{"formula": "PbGaTeO6", "sg": "P-31c", "xc": "r²SCAN", "colour CIELAB (L*)": 46, "colour CIELAB (a*)": 2, "colour CIELAB (b*)": -5, "colour CIELAB (C*)": 5}
{"formula": "Ga2ZnPt9", "sg": "P4/mmm, no. 123", "xc": "r²SCAN", "colour CIELAB (L*)": 84, "colour CIELAB (a*)": -5, "colour CIELAB (b*)": -1, "colour CIELAB (C*)": 5}
{"formula": "La2MgSn8", "sg": "P4/mmm", "xc": "r²SCAN", "colour CIELAB (L*)": 88, "colour CIELAB (a*)": 1, "colour CIELAB (b*)": 4, "colour CIELAB (C*)": 4}
{"formula": "Sc2BaSb2", "sg": "I4/mmm, no. 139", "xc": "r²SCAN+rVV10", "colour CIELAB (L*)": 68, "colour CIELAB (a*)": -3, "colour CIELAB (b*)": 7, "colour CIELAB (C*)": 7}
{"formula": "Al6Mg2Y", "sg": "P6/mmm, no. 191", "xc": "r²SCAN", "colour CIELAB (L*)": 88, "colour CIELAB (a*)": 0.00, "colour CIELAB (b*)": -1, "colour CIELAB (C*)": 1}
{"formula": "ZnPdNiLa", "sg": "R3m, no. 160", "xc": "r²SCAN", "colour CIELAB (L*)": 82, "colour CIELAB (a*)": -2, "colour CIELAB (b*)": 5, "colour CIELAB (C*)": 5}
{"formula": "AuY2Ge3", "sg": "Fmmm, no. 69", "xc": "r²SCAN", "colour CIELAB (L*)": 79, "colour CIELAB (a*)": -3, "colour CIELAB (b*)": 5, "colour CIELAB (C*)": 6}
{"formula": "MnV2", "sg": "Cmcm, no. 63", "xc": "r²SCAN", "colour CIELAB (L*)": 80, "colour CIELAB (a*)": 1, "colour CIELAB (b*)": 2, "colour CIELAB (C*)": 2}
{"formula": "MoHS", "sg": "P21/m, no. 11", "xc": "r²SCAN+rVV10", "colour CIELAB (L*)": 63, "colour CIELAB (a*)": -1, "colour CIELAB (b*)": -1, "colour CIELAB (C*)": 1}
{"formula": "tricopper arsenide", "sg": "I-43d, no. 220", "xc": "r²SCAN", "colour CIELAB (L*)": 78, "colour CIELAB (a*)": 0.00, "colour CIELAB (b*)": 6, "colour CIELAB (C*)": 6}
{"formula": "Ni4RhPt4", "sg": "I4/mmm", "xc": "r²SCAN", "colour CIELAB (L*)": 88, "colour CIELAB (a*)": -2, "colour CIELAB (b*)": 5, "colour CIELAB (C*)": 5}
{"formula": "ordered ZrGa1.5Al1.5", "sg": "Pmmm, no. 47", "xc": "r²SCAN", "colour CIELAB (L*)": 75, "colour CIELAB (a*)": 4, "colour CIELAB (b*)": -3, "colour CIELAB (C*)": 6}
{"formula": "RhPtTe3", "sg": "R-3m, no. 166", "xc": "r²SCAN+rVV10", "colour CIELAB (L*)": 80, "colour CIELAB (a*)": -1, "colour CIELAB (b*)": -3, "colour CIELAB (C*)": 3}
{"formula": "PdLaGe", "sg": "I41md, no. 109", "xc": "r²SCAN", "colour CIELAB (L*)": 70, "colour CIELAB (a*)": 9, "colour CIELAB (b*)": -1, "colour CIELAB (C*)": 10}
{"formula": "RhMnHf2", "sg": "P4/mmm, no. 123", "xc": "r²SCAN", "colour CIELAB (L*)": 78, "colour CIELAB (a*)": -3, "colour CIELAB (b*)": 0.00, "colour CIELAB (C*)": 3}
{"formula": "AlZrHfSc", "sg": "Pmmm, no. 47", "xc": "r²SCAN", "colour CIELAB (L*)": 82, "colour CIELAB (a*)": 2, "colour CIELAB (b*)": 4, "colour CIELAB (C*)": 5}